DFT-r2SCAN predicts that intermetallic Pd2CuSn (Pmmn) has a plasma energy ħω_p of 6.91 eV, an RMS Fermi velocity of 8.40 ×10⁵ m/s, an electrical resistivity times electron MFP of 9.58 ×10⁻¹⁶ Ω m², an ω_p,min of 5.43 eV, a maximum plasma energy ħω_p of 7.74 eV and a best-axis ρλ of 7.92 ×10⁻¹⁶ Ω m².

DFT-r2SCAN gives Zr3Cu2Au (P4mm) a plasma energy ħω_p of 3.05 eV, an RMS Fermi velocity of 3.30 ×10⁵ m/s, an electrical resistivity times electron MFP of 18.8 ×10⁻¹⁶ Ω m², an ω_p,min of 2.33 eV, a maximum plasma energy ħω_p of 3.35 eV and a best-axis ρλ of 15.4 ×10⁻¹⁶ Ω m².

DFT-r2SCAN gives intermetallic CuAg8 (I4/mmm) a plasma energy ħω_p of 8.72 eV, an RMS Fermi velocity of 13.6 ×10⁵ m/s, an electrical resistivity times electron MFP of 9.02 ×10⁻¹⁶ Ω m², an ω_p,min of 8.65 eV, a maximum plasma energy ħω_p of 8.75 eV and a best-axis ρλ of 8.79 ×10⁻¹⁶ Ω m².

DFT-r2SCAN predicts that strontium zirconium rhodium antimonide (Sr2ZrRh4Sb3) (P-4m2) has a plasma energy ħω_p of 2.44 eV, an RMS Fermi velocity of 3.16 ×10⁵ m/s, an electrical resistivity times electron MFP of 28.7 ×10⁻¹⁶ Ω m², an ω_p,min of 2.13 eV, a maximum plasma energy ħω_p of 2.58 eV and a best-axis ρλ of 26.9 ×10⁻¹⁶ Ω m².

DFT-r2SCAN gives europium aluminum titanium oxide (Eu2AlTiO6) (P2_1/c) a plasma energy ħω_p of 0.54 eV, an RMS Fermi velocity of 0.30 ×10⁵ m/s, an electrical resistivity times electron MFP of 52.8 ×10⁻¹⁶ Ω m², an ω_p,min of 0.24 eV, a maximum plasma energy ħω_p of 0.73 eV and a best-axis ρλ of 30.8 ×10⁻¹⁶ Ω m².

DFT-r2SCAN gives palladium copper germanide (Pd2CuGe4) (R-3m) a plasma energy ħω_p of 6.35 eV, an RMS Fermi velocity of 8.81 ×10⁵ m/s, an electrical resistivity times electron MFP of 11.3 ×10⁻¹⁶ Ω m², an ω_p,min of 5.43 eV, a maximum plasma energy ħω_p of 6.76 eV and a best-axis ρλ of 10.1 ×10⁻¹⁶ Ω m².

DFT-r2SCAN gives intermetallic Mg3Ir (Pnma) a plasma energy ħω_p of 4.11 eV, an RMS Fermi velocity of 6.14 ×10⁵ m/s, an electrical resistivity times electron MFP of 18.8 ×10⁻¹⁶ Ω m², an ω_p,min of 3.98 eV, a maximum plasma energy ħω_p of 4.33 eV and a best-axis ρλ of 17.3 ×10⁻¹⁶ Ω m².

DFT-r2SCAN gives MgPdIn2 (Cmcm) a plasma energy ħω_p of 5.93 eV, an RMS Fermi velocity of 9.94 ×10⁵ m/s, an electrical resistivity times electron MFP of 14.5 ×10⁻¹⁶ Ω m², an ω_p,min of 5.71 eV, a maximum plasma energy ħω_p of 6.10 eV and a best-axis ρλ of 14.1 ×10⁻¹⁶ Ω m².

r2SCAN+rVV10 gives Pr4CuBr5 (C2/m) a plasma energy ħω_p of 1.19 eV, an RMS Fermi velocity of 2.03 ×10⁵ m/s, an electrical resistivity times electron MFP of 77.0 ×10⁻¹⁶ Ω m², an ω_p,min of 0.70 eV, a maximum plasma energy ħω_p of 1.54 eV and a best-axis ρλ of 47.4 ×10⁻¹⁶ Ω m².

DFT-r2SCAN predicts that zinc rhodium oxide (ZnRh3O6) (Cmmm) has a plasma energy ħω_p of 2.34 eV, an RMS Fermi velocity of 2.15 ×10⁵ m/s, an electrical resistivity times electron MFP of 23.2 ×10⁻¹⁶ Ω m², an ω_p,min of 1.36 eV, a maximum plasma energy ħω_p of 3.37 eV and a best-axis ρλ of 14.5 ×10⁻¹⁶ Ω m².

DFT-r2SCAN gives intermetallic Sc2Cu3Ag (P4mm) a plasma energy ħω_p of 4.17 eV, an RMS Fermi velocity of 5.41 ×10⁵ m/s, an electrical resistivity times electron MFP of 16.0 ×10⁻¹⁶ Ω m², an ω_p,min of 3.49 eV, a maximum plasma energy ħω_p of 4.47 eV and a best-axis ρλ of 14.1 ×10⁻¹⁶ Ω m².

DFT-r2SCAN predicts that Ti3Ta (Pmm2) has a plasma energy ħω_p of 3.97 eV, an RMS Fermi velocity of 3.03 ×10⁵ m/s, an electrical resistivity times electron MFP of 10.3 ×10⁻¹⁶ Ω m², an ω_p,min of 3.34 eV, a maximum plasma energy ħω_p of 4.47 eV and a best-axis ρλ of 8.07 ×10⁻¹⁶ Ω m².

DFT-r2SCAN predicts that intermetallic Y5AgGa4 (P4/mmm) has a plasma energy ħω_p of 2.93 eV, an RMS Fermi velocity of 3.75 ×10⁵ m/s, an electrical resistivity times electron MFP of 25.2 ×10⁻¹⁶ Ω m², an ω_p,min of 1.89 eV, a maximum plasma energy ħω_p of 3.33 eV and a best-axis ρλ of 19.5 ×10⁻¹⁶ Ω m².

DFT-r2SCAN predicts that Ni2Pt3Ag (P4/mmm) has a plasma energy ħω_p of 6.18 eV, an RMS Fermi velocity of 5.03 ×10⁵ m/s, an electrical resistivity times electron MFP of 8.31 ×10⁻¹⁶ Ω m², an ω_p,min of 4.95 eV, a maximum plasma energy ħω_p of 6.71 eV and a best-axis ρλ of 7.06 ×10⁻¹⁶ Ω m².

DFT-r2SCAN predicts that strontium calcium tin nitride (Sr5Ca2Sn3N2) (Cmmm) has a plasma energy ħω_p of 1.63 eV, an RMS Fermi velocity of 3.84 ×10⁵ m/s, an electrical resistivity times electron MFP of 79.8 ×10⁻¹⁶ Ω m², an ω_p,min of 0.57 eV, a maximum plasma energy ħω_p of 2.26 eV and a best-axis ρλ of 42.6 ×10⁻¹⁶ Ω m².

DFT-r2SCAN gives strontium niobium oxide (SrNbO3) (R-3c) a plasma energy ħω_p of 4.69 eV, an RMS Fermi velocity of 6.62 ×10⁵ m/s, an electrical resistivity times electron MFP of 14.7 ×10⁻¹⁶ Ω m², an ω_p,min of 4.68 eV, a maximum plasma energy ħω_p of 4.72 eV and a best-axis ρλ of 14.5 ×10⁻¹⁶ Ω m².